{"formula": "Sr₂DyMoO₆", "sg": "P2₁/c, monoclinic", "xc": "r2SCAN+U", "shear modulus [GPa]": 69.4, "Young's modulus [GPa]": 180, "Poisson ratio": 0.30, "density [g/cm³]": 6.32, "hydrostatic bulk modulus [GPa]": 146, "universal anisotropy index": 0.22}
{"formula": "Ta₄FeAl", "sg": "P4/mcc, tetragonal", "xc": "DFT-r2SCAN", "shear modulus [GPa]": 106, "Young's modulus [GPa]": 268, "Poisson ratio": 0.27, "density [g/cm³]": 13.5, "hydrostatic bulk modulus [GPa]": 193, "universal anisotropy index": 0.09}
{"formula": "Zr4TaNbN6", "sg": "P-6m2", "xc": "DFT-r2SCAN", "shear modulus [GPa]": 175, "Young's modulus [GPa]": 435}
{"formula": "NaLi₂Sb", "sg": "Fm-3m, cubic", "xc": "DFT-r2SCAN", "shear modulus [GPa]": 25.4, "Young's modulus [GPa]": 59.9, "Poisson ratio": 0.18, "density [g/cm³]": 3.34, "hydrostatic bulk modulus [GPa]": 30.9, "universal anisotropy index": 0.53}
{"formula": "Mg₄PdGa₃", "sg": "P4/mmm, tetragonal", "xc": "DFT-r2SCAN", "shear modulus [GPa]": 16.3, "Young's modulus [GPa]": 45.0, "Poisson ratio": 0.38, "density [g/cm³]": 4.86, "hydrostatic bulk modulus [GPa]": 63.9, "universal anisotropy index": 18}
{"formula": "Gd₂Mn₂Ni₅Cu₃", "sg": "Cmc2₁, orthorhombic", "xc": "DFT-r2SCAN", "shear modulus [GPa]": 59, "Young's modulus [GPa]": 154}
{"formula": "Sc2CBi", "sg": "P63/mmc", "xc": "DFT-r2SCAN", "shear modulus [GPa]": 54, "Young's modulus [GPa]": 137}
{"formula": "Sr₈Cu₈BrF₃₁", "sg": "Cm, monoclinic", "xc": "r2SCAN+U", "shear modulus [GPa]": 26, "Young's modulus [GPa]": 69}
{"formula": "Ga₂SnVO₆", "sg": "R3, rhombohedral", "xc": "r2SCAN+U", "shear modulus [GPa]": 92, "Young's modulus [GPa]": 240}
{"formula": "VB₃", "sg": "Amm2, orthorhombic", "xc": "DFT-r2SCAN", "shear modulus [GPa]": 242, "Young's modulus [GPa]": 566, "Poisson ratio": 0.17, "density [g/cm³]": 4.63, "hydrostatic bulk modulus [GPa]": 284, "universal anisotropy index": 0.08}
{"formula": "BiAlTeCl₄", "sg": "I-4, tetragonal", "xc": "r2SCAN+rVV10", "shear modulus [GPa]": 6.9, "Young's modulus [GPa]": 18.2, "Poisson ratio": 0.33, "density [g/cm³]": 3.93, "hydrostatic bulk modulus [GPa]": 17.2, "universal anisotropy index": 0.47}
{"formula": "LiBaAlF6", "sg": "P21/c", "xc": "DFT-r2SCAN", "shear modulus [GPa]": 24, "Young's modulus [GPa]": 60}
{"formula": "HfNb2C2", "sg": "Immm", "xc": "DFT-r2SCAN", "shear modulus [GPa]": 138, "Young's modulus [GPa]": 341}
{"formula": "MgMo2O7", "sg": "P21", "xc": "DFT-r2SCAN", "shear modulus [GPa]": 16, "Young's modulus [GPa]": 39}
{"formula": "CaSc5", "sg": "Cm", "xc": "DFT-r2SCAN", "shear modulus [GPa]": 29.3, "Young's modulus [GPa]": 72.5, "Poisson ratio": 0.24, "density [g/cm³]": 2.72, "hydrostatic bulk modulus [GPa]": 46.0, "universal anisotropy index": 0.20}
{"formula": "Ba₄PdPt", "sg": "C2/m, monoclinic", "xc": "r2SCAN+rVV10", "shear modulus [GPa]": 5.9, "Young's modulus [GPa]": 15.5, "Poisson ratio": 0.32, "density [g/cm³]": 5.25, "hydrostatic bulk modulus [GPa]": 14.1, "universal anisotropy index": 4.1}
{"formula": "TbTiSi", "sg": "P4/nmm", "xc": "DFT-r2SCAN", "shear modulus [GPa]": 59.1, "Young's modulus [GPa]": 146, "Poisson ratio": 0.24, "density [g/cm³]": 6.26, "hydrostatic bulk modulus [GPa]": 92.6, "universal anisotropy index": 0.66}
{"formula": "Ba₅Ga₂Bi", "sg": "I4/mcm, tetragonal", "xc": "DFT-r2SCAN", "shear modulus [GPa]": 13, "Young's modulus [GPa]": 33}
{"formula": "Na₅TaO₅", "sg": "C2/c, monoclinic", "xc": "DFT-r2SCAN", "shear modulus [GPa]": 31.9, "Young's modulus [GPa]": 81.6, "Poisson ratio": 0.28, "density [g/cm³]": 4.09, "hydrostatic bulk modulus [GPa]": 61.0, "universal anisotropy index": 1.1}
{"formula": "Ag3TiF7", "sg": "R3m", "xc": "DFT-r2SCAN", "shear modulus [GPa]": 18.9, "Young's modulus [GPa]": 52.1, "Poisson ratio": 0.38, "density [g/cm³]": 5.76, "hydrostatic bulk modulus [GPa]": 69.8, "universal anisotropy index": 0.65}
{"formula": "Sr2Cu4SnGe3", "sg": "P-4m2", "xc": "DFT-r2SCAN", "shear modulus [GPa]": 40.1, "Young's modulus [GPa]": 103, "Poisson ratio": 0.28, "density [g/cm³]": 6.60, "hydrostatic bulk modulus [GPa]": 76.9, "universal anisotropy index": 0.11}
{"formula": "Rb₃NpO₄(OH)₂·H₂O", "sg": "P2₁/c, monoclinic", "xc": "DFT-r2SCAN", "shear modulus [GPa]": 10.7, "Young's modulus [GPa]": 28.6, "Poisson ratio": 0.33, "density [g/cm³]": 4.61, "hydrostatic bulk modulus [GPa]": 27.9, "universal anisotropy index": 0.21}
{"formula": "Ca₆Mg₅Al", "sg": "Immm, orthorhombic", "xc": "DFT-r2SCAN", "shear modulus [GPa]": 17.6, "Young's modulus [GPa]": 43.7, "Poisson ratio": 0.24, "density [g/cm³]": 1.78, "hydrostatic bulk modulus [GPa]": 28.4, "universal anisotropy index": 3.2}
{"formula": "CaLaPdAu", "sg": "F-43m, cubic", "xc": "DFT-r2SCAN", "shear modulus [GPa]": 23.0, "Young's modulus [GPa]": 61.9, "Poisson ratio": 0.35, "density [g/cm³]": 8.26, "hydrostatic bulk modulus [GPa]": 68.4, "universal anisotropy index": 0.04}